Calculated properties

We ran r2SCAN+rVV10 on RbTlCaBr₆ (P3̄1c) and found that its distance between the nearest thallium and bromine atoms is 2.77 Å, its distance between the nearest calcium and bromine atoms is 2.88 Å and its distance between the nearest rubidium and bromine atoms is 3.37 Å. We ran SCAN on ordered Sn₀.₅Ge₀.₅ (P3m1) (pressure: 3 GPa) and found that its calculated electronic band gap is 0.0 eV. When La(SH)₂Br (P2₁/m) is calculated with r²SCAN, the formation enthalpy is -1.3 eV/atom. When RbMnMo2O8 (C2/m) is calculated with r2SCAN+U, the electron effective mass m* is 26.00 m₀. We ran r²SCAN on Ti₂NbSi₂ (P4/mbm) and found that its absorptive part of the interband relative permittivity at 3 eV is 17 and its absorptive part of the interband relative permittivity at 5 eV is 8.9. We ran r2SCAN+U on Cd₂MnNbO₆ (C2/m) and found that its electron effective mass m* is 0.95 m₀. We ran r2SCAN+rVV10 on GaGeSe (R-3m) (at 300 K) and found that its 50% quantile of the κL-weighted phonon frequency distribution is 55 cm^-1 and its 90% quantile of the κL-weighted phonon frequency distribution is 105 cm^-1. We ran r²SCAN on Dy₂OSeF₂ (P6₃/m) (remark: 4f levels left out) and found that its calculated minimum direct band gap is 3.36 eV. When the (11-20) surface of MgCd4Se5 (R3m) (ending in MgCd4Se5 over MgCd4Se5, from the bulk band edges) is calculated with r2SCAN+rVV10, the conduction band minimum below the vacuum level is 4.7 eV. When antisite nitrogen on the aluminum sublattice (NAl) in Ga₂AlN₃ (Imm2) (under the most favorable growth conditions for the defect) is calculated with r2SCAN with HSE06 band edges, the defect formation enthalpy with the Fermi energy at midgap is 8.83 eV. When VGeSb (P4/nmm) is calculated with r²SCAN, the colour parameter L* is 78, the a* value is 0.00, the CIE 1976 b* coordinate is -2 and the CIE 1976 a,b chroma is 2. We ran r2SCAN+rVV10 on Ca₃P₂ (Ia3̄) and found that its average volume per atom is 30 A^3/atom. We ran r²SCAN on Ba₂RuIr₃O₁₂ (Cm) and found that its Ba 5d PDOS at EF (states/eV/Ba atom) is 0.044, its Ru 4d PDOS at EF (states/eV/Ru atom) is 0.18, its Ir 5d PDOS at EF (states/eV/Ir atom) is 0.73 and its O 2p PDOS at EF (states/eV/O atom) is 0.17. We ran r2SCAN with spin–orbit coupling on n-type conduction in BaCaAs₂O₇ (P1̄) and found that its Seebeck coefficient (1e+18 cm⁻³ doping, 300 K) is -405 μV/K, its Seebeck coefficient (1e+19 cm⁻³ doping, 300 K) is -214 μV/K and its Seebeck coefficient (1e+20 cm⁻³ doping, 300 K) is -70 μV/K. When SrCuSbTe₃ (P2₁/m) is calculated with r2SCAN with spin–orbit coupling (remark: The undoped crystal's own electrons and holes change the coefficient by 10 μV/K or more up to 10¹⁹ per cm³ at 600 K and up to 10²⁰ at 900 K, and the second set's often at heavier doping and lower temperature too. Those values, of which some even have their sign reversed, hang on the gap, and on giving electrons and holes the same relaxation time. r2SCAN usually makes a gap too narrow. HSE06 gives these bands a gap of 0.89 eV), the zero-doping Seebeck coefficient at 300 K in the third most conductive principal direction is -654 μV/K, the zero-doping Seebeck coefficient at 600 K in the third most conductive principal direction is -316 μV/K and the zero-doping Seebeck coefficient at 900 K in the third most conductive principal direction is -195 μV/K. When TbAl₂Ge₂ (P3̄m1) is calculated with r²SCAN, the C11 is 123 GPa, the C12 is 54.2 GPa, the C13 is 55.7 GPa, the C33 is 136 GPa, the C44 is 58.4 GPa and the C14 is 17.9 GPa. We ran r2SCAN+DMFT at 600 K with a fixed double counting on Ca₇LaNi₄Co₄N₈ (Pmm2) (double counting: fixed, bands: r2scan, kelvin: 600) and found that its DMFT magnetic-ion character of the band-edge states (lesser of the two edge values, 0 if there is no gap or a broad band defines it) is 0.00 %. When Zr2Rh2Ag (P4/mbm) is calculated with r²SCAN, the Zr 4d electron count per atom (filled states) is 2.9, the centroid of the occupied Zr 4d PDOS (EF = 0) is -2.62 eV, the Rh 4d electron count per atom (filled states) is 8.3, the centroid of the occupied Rh 4d PDOS (EF = 0) is -2.89 eV, the Ag 4d electron count per atom (filled states) is 9.8 and the centroid of the occupied Ag 4d PDOS (EF = 0) is -4.92 eV. When HoSe₂ (P4/nmm) is calculated with r²SCAN, the free-carrier plasma energy without interband screening is 5.48 eV, the lowest principal unscreened plasma frequency is 0.25 eV, the lowest plasmon energy is 18.27 eV, the solar absorptance αs (opaque) is 48 % and the hyperbolic bandwidth is 1.75 eV. When Sr₂InZrO₆ (P2₁/c) is calculated with r²SCAN, the C46 is -1.9 GPa. When a (001)-oriented surface of SmAgAs₂ (P4/nmm) (2 As termination above Sm and, on the other side, Sm termination above As) is calculated with r²SCAN, the average surface formation energy is 1.43 J/m^2 and the average isotropic surface stress (positive = tensile) is -0.1 N/m. When C₄H₆Cl₂CuN₂O₂ (Pc) is calculated with r2SCAN+rVV10, the C44 is 9.4 GPa, the C55 is 11.4 GPa, the C66 is 8.5 GPa, the C15 is 7.6 GPa, the C25 is 1.6 GPa and the C35 is 6.2 GPa. We ran r²SCAN on a neutral O vacancy in Mg2Al4Si5O18 (Cccm) (site 8l at 0.08 0.66 0, O-rich) and found that its ΔEf is 6.0 eV. We ran r²SCAN on Mo3Au on amorphous SiO2 (remark: a learned potential made the glass) and found that its effective metal work function is 4.234 eV, its Φm,vac (separated metal slab) is 4.382 eV and its W_sep (unrelaxed) is 0.632 J/m^2. When Ta₃B₄ (Immm) is calculated with r²SCAN, the B0 is 309 GPa. When Sc₂Mo (P4/nmm) is calculated with r²SCAN, the ρλ product along the least favorable axis is 36.0 ×10⁻¹⁶ Ω m² and the transport spin polarization Pt is -8 %. When Li4Ca2MgSi2N6 (C2/m) (at 300 K) is calculated with r²SCAN, the frequency below which phonons contribute 50% of κL in 100 nm grains is 141 cm^-1 and the frequency below which phonons contribute 90% of κL in 100 nm grains is 327 cm^-1. When Nb₂Mo₃Se₁₀ (Cm) is calculated with GFN1-xTB (tight binding) (remark: doubtful: it relaxed to a cell whose proportions differ from the given one's by over 8%), the calculated electronic band gap is 0.0 eV. We ran r²SCAN on RbBe₂(BO₃)F₂ (R32) (remark: signs depend on the cell's orientation) and found that its electronic contribution to the electro-optic coefficient r11 is -0.42 pm/V and its electronic contribution to the electro-optic coefficient r41 is 0.00 pm/V. When SrCu(TeO3)2 (C2/c) (at 600 K) is calculated with r²SCAN, the frequency below which phonons contribute 50% of κL in 100 nm grains is 51 cm^-1 and the frequency below which phonons contribute 90% of κL in 100 nm grains is 225 cm^-1. When Zr₂Ni₇ (C2/m) is calculated with r²SCAN, the Drude plasma energy is 3.3 eV, the root-mean-square Fermi velocity is 0.27 ×10⁶ m/s, the ħω_ln is 19 meV, the Allen–Dynes root-mean-square phonon frequency ω2 is 22 meV, the λ⟨ω²⟩ is 100 meV² and the phonon energy at which the cumulative electron-phonon coupling λ(ω) reaches half its total is 19 meV. When hole-type charge carriers in Er₂O₂Se (P3̄m1) is calculated with r2SCAN with spin–orbit coupling, the Seebeck coefficient (1e+18 cm⁻³ doping, 300 K) is 485 μV/K, the Seebeck coefficient (1e+19 cm⁻³ doping, 300 K) is 290 μV/K, the Seebeck coefficient (1e+20 cm⁻³ doping, 300 K) is 124 μV/K and the Seebeck coefficient (1e+21 cm⁻³ doping, 300 K) is 36 μV/K.